{"compound": "wurtzite InN", "space_group": "P63mc, #186", "system": "Re_In center, 1/24 substitution", "method": "r2SCAN+rVV10", "remark": "doubtful: the moment doesn't fit the electron count, so bands are partly filled on this k-mesh", "total magnetization of the cell [μ_B]": 2.25, "maximum atom-resolved spin moment [μ_B]": 0.900}